DFT results

We ran r2SCAN meta-GGA on ZrAu₄Zn₃ (#166) and found that its volume is 17 Å³/atom.